Simulation summary

r2SCAN + SOC predicts that CB electrons in Ba2Mg2As2O (space group C2/m) has a peak τ-scaled power factor σS²/τ at 300 K under the constraint abs(S) ≥ 100 μV K⁻¹ of 3.0 ×10¹⁰ W/(m K² s), a peak τ-scaled power factor σS²/τ at 600 K under the constraint abs(S) ≥ 100 μV K⁻¹ of 8.3 ×10¹⁰ W/(m K² s) and a peak τ-scaled power factor σS²/τ at 900 K under the constraint abs(S) ≥ 100 μV K⁻¹ of 19 ×10¹⁰ W/(m K² s).
HSE06 + SOC predicts that p-type carriers in BaGeF6 (space group R-3m) has a peak thermoelectric power factor per relaxation time at 300 K of 8.6 ×10¹⁰ W/(m K² s), a peak thermoelectric power factor per relaxation time at 600 K of 19 ×10¹⁰ W/(m K² s) and a peak thermoelectric power factor per relaxation time at 900 K of 23 ×10¹⁰ W/(m K² s).
r2SCAN + SOC predicts that p-type carriers in ZrTi2Pt4Sb4 (space group I-42m) (remark: The undoped crystal's own electrons and holes change the coefficient by 10 μV/K or more up to 10¹⁹ per cm³ at 900 K, and the second set's often at heavier doping and lower temperature too. Those values hang on the gap, and on giving electrons and holes the same relaxation time. HSE06 gives these bands a gap of 1.40 eV) has a peak τ-scaled power factor σS²/τ at 300 K under the constraint abs(S) ≥ 100 μV K⁻¹ of 15 ×10¹⁰ W/(m K² s).
HSE06 + SOC predicts that p-type carriers in MgPtAu2O4 (space group P2/m) has a peak τ-scaled power factor σS²/τ at 900 K under the constraint abs(S) ≥ 100 μV K⁻¹ of 26 ×10¹⁰ W/(m K² s).
HSE06 + SOC predicts that CB electrons in Ba3Sr3Sb2N2 (space group P63/mmc) has a peak thermoelectric power factor per relaxation time at 300 K of 7.4 ×10¹⁰ W/(m K² s), a peak thermoelectric power factor per relaxation time at 600 K of 22 ×10¹⁰ W/(m K² s) and a peak thermoelectric power factor per relaxation time at 900 K of 38 ×10¹⁰ W/(m K² s).
r2SCAN + SOC predicts that electrons in CaSn(AsO4)2 (space group C2/m) has a peak thermoelectric power factor per relaxation time at 300 K of 2.9 ×10¹⁰ W/(m K² s), a peak thermoelectric power factor per relaxation time at 600 K of 7.8 ×10¹⁰ W/(m K² s) and a peak thermoelectric power factor per relaxation time at 900 K of 14 ×10¹⁰ W/(m K² s).
r2SCAN + SOC gives p-type carriers in LaAgO2 (space group P63/mmc) a peak thermoelectric power factor per relaxation time at 300 K of 27 ×10¹⁰ W/(m K² s) and a peak thermoelectric power factor per relaxation time at 600 K of 49 ×10¹⁰ W/(m K² s).
r2SCAN + SOC predicts that CB electrons in rock-salt BaSe (space group Fm-3m) has a peak thermoelectric power factor per relaxation time at 300 K of 10 ×10¹⁰ W/(m K² s), a peak thermoelectric power factor per relaxation time at 600 K of 29 ×10¹⁰ W/(m K² s) and a peak thermoelectric power factor per relaxation time at 900 K of 52 ×10¹⁰ W/(m K² s).
HSE06 + SOC predicts that electrons in ZrSnTe (space group P4/nmm) has a peak thermoelectric power factor per relaxation time at 300 K of 36 ×10¹⁰ W/(m K² s).
r2SCAN + SOC predicts that electrons in KAuCl4 (space group P21/c) has a peak thermoelectric power factor per relaxation time at 300 K of 8.6 ×10¹⁰ W/(m K² s) and a peak thermoelectric power factor per relaxation time at 600 K of 14 ×10¹⁰ W/(m K² s).
HSE06 + SOC gives electrons in MgSnN2 (space group I-42d) a peak thermoelectric power factor per relaxation time at 300 K of 1.8 ×10¹⁰ W/(m K² s), a peak thermoelectric power factor per relaxation time at 600 K of 4.8 ×10¹⁰ W/(m K² s) and a peak thermoelectric power factor per relaxation time at 900 K of 8.7 ×10¹⁰ W/(m K² s).
r2SCAN + SOC gives electrons in Ba3MoO6 (space group P21/c) a peak thermoelectric power factor per relaxation time at 300 K of 12 ×10¹⁰ W/(m K² s), a peak thermoelectric power factor per relaxation time at 600 K of 27 ×10¹⁰ W/(m K² s) and a peak thermoelectric power factor per relaxation time at 900 K of 34 ×10¹⁰ W/(m K² s).
r2SCAN + SOC predicts that p-type carriers in C4H8BNaO4 (space group C2/c) has a peak thermoelectric power factor per relaxation time at 300 K of 8.1 ×10¹⁰ W/(m K² s), a peak thermoelectric power factor per relaxation time at 600 K of 11 ×10¹⁰ W/(m K² s) and a peak thermoelectric power factor per relaxation time at 900 K of 11 ×10¹⁰ W/(m K² s).
r2SCAN + SOC gives CB electrons in 2H-AgAlO2 a peak thermoelectric power factor per relaxation time at 300 K of 4.2 ×10¹⁰ W/(m K² s), a peak thermoelectric power factor per relaxation time at 600 K of 12 ×10¹⁰ W/(m K² s) and a peak thermoelectric power factor per relaxation time at 900 K of 20 ×10¹⁰ W/(m K² s).
r2SCAN + SOC gives p-type carriers in K2Zn(H2P2O7)2·2H2O (space group P-1) (remark: The holes are so heavy that they may hop rather than move in bands, which the calculation assumes) a peak thermoelectric power factor per relaxation time at 300 K of 4.2 ×10¹⁰ W/(m K² s), a peak thermoelectric power factor per relaxation time at 600 K of 3.8 ×10¹⁰ W/(m K² s) and a peak thermoelectric power factor per relaxation time at 900 K of 3.7 ×10¹⁰ W/(m K² s).
HSE06 + SOC predicts that p-type carriers in pyrochlore Y2Ti2O7 (space group Fd-3m) has a peak thermoelectric power factor per relaxation time at 300 K of 36 ×10¹⁰ W/(m K² s), a peak thermoelectric power factor per relaxation time at 600 K of 59 ×10¹⁰ W/(m K² s) and a peak thermoelectric power factor per relaxation time at 900 K of 61 ×10¹⁰ W/(m K² s).